Simulation summary

Calculations on Li2Se(110)/SrMnO3(110) with r²SCAN+rVV10 with HSE06 band edges yield a hole barrier from Li2Se into SrMnO3 of 0.90 eV and an electron barrier from SrMnO3 into Li2Se of 2.63 eV.

Calculations on ordered AgCl0.5I0.5 (P3m1, no. 156) (uniaxial strain ε = +1.5% along [11-20]) with PBEsol yield an average volume per atom of 29.5 Å³ per atom.